{"formula": "Ir₂Ga₂Sn", "sg": "P3̄m1, no. 164", "xc": "HSE12", "volume of the conventional unit cell (5 atoms) [Å³]": 85.14}
{"formula": "Zr₄PtGa", "sg": "I422, no. 97", "xc": "PET-OMat-S (machine-learned potential)", "cell volume V (12 atoms) [Å³]": 245.6}